{"compound": "sodium erbium oxide (NaErO2)", "space_group": "#15", "method": "r²SCAN", "electron mass (at 9° from the normal to the ab plane) [m_e]": 0.38, "electron mass (at 9° from a) [m_e]": 0.44, "electron mass (along b) [m_e]": 0.46}